Simulation summary

Cu2Ga3Al (space group P-4m2) was studied in r2SCAN, where its distance to the convex hull equals 5 meV per atom, its cohesive energy equals 3.45 eV atom⁻¹, its Fermi-level density of states equals 0.29 per eV per atom, its band-structure Sommerfeld coefficient γ_band equals 4.08 mJ/(mol K²) and its volumetric mass density equals 6.40 g/cm3.